Simulation summary

| formula | symmetry | functional | result |
|---|---|---|---|
| CrPt | P4/mmm | PBEsol | mass density 15.35 g/cm³; energy relative to competing phases 122 meV per atom; density of states at the Fermi level 0.80 per eV per atom |
| ScTi2Cu4 | I4/mmm | r2SCAN | mass density 6.51 g/cm³; energy relative to competing phases 13 meV per atom; cohesive energy E_c 4.31 eV atom⁻¹; density of states at the Fermi level 0.53 per eV per atom |
| Ti6InGa | Pm-3 | r2SCAN | mass density 5.71 g/cm³ |
| CoPtGa2Te6 | P21/m | r2SCAN | mass density 6.79 g/cm³; energy relative to competing phases 10 meV per atom; cohesive energy E_c 3.32 eV atom⁻¹; density of states at the Fermi level 0.19 per eV per atom |